First-principles data

We ran r²SCAN on doubly substituted Au$_{5}$Zn$_{8}$ (Au → Pt at 5 of 10 Au sites, Zn → Sn at 2 of 16 Zn sites) (remark: it fails the test of stability) and found that its volumetric change from elements to compound is -2.82 %, its enthalpy of formation is -0.322 eV/atom and its signed distance to the convex hull of competing phases (negative if stable) is 0.060 eV/atom.
We ran r²SCAN on Cu$_{3}$Sb with silver occupying 4 out of 18 copper sites (remark: it fails the test of stability) and found that its volumetric change from elements to compound is -7.13 %, its enthalpy of formation is 0.116 eV/atom and its signed distance to the convex hull of competing phases (negative if stable) is 0.11 eV/atom.
When Ag3Sn with In on 2 of 6 Sn sites is calculated with r²SCAN, the volumetric change from elements to compound is -5.54 %, the enthalpy of formation is -0.0281 eV/atom and the signed distance to the convex hull of competing phases (negative if stable) is -0.0039 eV/atom.
We ran r²SCAN on doubly substituted CuBi (Cu → Fe at 6 of 12 Cu sites, Bi → Zn at 1 of 12 Bi sites) (remark: it fails the test of stability) and found that its volumetric change from elements to compound is -3.30 %, its enthalpy of formation is 0.175 eV/atom and its signed distance to the convex hull of competing phases (negative if stable) is 0.19 eV/atom.
When CuSn is calculated with r²SCAN, the volumetric change from elements to compound is -4.72 %, the enthalpy of formation is -10.00 kJ/mol, the signed distance to the convex hull of competing phases (negative if stable) is -3.2 kJ/mol, the Young's modulus of elasticity is 108 GPa, the incompressibility is 89 GPa and the shear modulus is 42 GPa.
We ran r²SCAN on stoichiometric Pd$_{3}$In and found that its volumetric change from elements to compound is -10.07 %, its enthalpy of formation is -197.68 kJ/mol and its signed distance to the convex hull of competing phases (negative if stable) is -30.92 kJ/mol.
When doubly substituted Au$_{5}$Sn (Au → Pd at 4 of 20 Au sites, Sn → Ga at 2 of 4 Sn sites) is calculated with r²SCAN (remark: it fails the test of stability), the volumetric change from elements to compound is -2.93 %, the enthalpy of formation is -0.145 eV/atom and the signed distance to the convex hull of competing phases (negative if stable) is 0.061 eV/atom.
We ran r²SCAN on CoSn$_{2}$ with copper occupying 3 out of 8 cobalt sites and found that its volumetric change from elements to compound is -13.80 %, its enthalpy of formation is 0.0430 eV/atom and its signed distance to the convex hull of competing phases (negative if stable) is 0.0610 eV/atom.